crystal & symmetry & system & theory & remark & result \\
\hline
ScTa2Al4 & I4/mmm & - & r2SCAN & - & principal EFG component V$_{zz}$ at the Sc site 1.21 ×10²¹ V/m²; asymmetry parameter η of the Sc EFG tensor 0.00; Sc quadrupolar coupling magnitude 6.44 MHz; highest Sc NQR frequency 1.38 MHz; principal EFG component V$_{zz}$ at the Ta site -26.5 ×10²¹ V/m²; asymmetry parameter η of the Ta EFG tensor 0.00 \\
silver copper bromide Ag$_3$CuBr$_6$ & P2$_1$/c, No. 14 & - & HSE06 & - & computed band gap 0.00 eV \\
film of Cr (110) on As$_2$Te$_3$ (001) & - & - & r²SCAN+rVV10 & this method failed a lab check: work of separation & ideal work of separation 2.39 J m-2 \\
Pd-Ni-Sn compound PdNiSn$_4$ & P4/mmm, No. 123 & - & HSE06 & - & density of states within about 0.2 eV of the Fermi energy 0.338 states/eV per atom \\
Zr-Mn-Ir compound Zr$_2$MnIr$_3$ & R$\bar{3}$m, No. 166 & - & r2SCAN & - & Mn quadrupolar coupling magnitude 34.0 MHz; highest Mn NQR frequency 10.2 MHz \\
Ti-Ta-Sn compound Ti$_2$TaSn & P4$_2$/mmc, No. 131 & neutral tantalum on the tin site, 32-atom cell & PBEsol & - & density of states within about 0.4 eV of the Fermi energy 1.255 states/eV per atom \\
C$_{11}$H$_8$O$_3$ & C2/c, No. 15 & - & r²SCAN+rVV10 & - & E$_f$ -0.15 eV/atom \\
strontium indium oxide Sr$_3$In$_2$O$_6$ & I4/mmm, No. 139 & - & r²SCAN+SOC & - & intrinsic conductivity per unit relaxation time (σ/τ) at T = 900 K 0.00084 ×10¹⁸ per Ω m s \\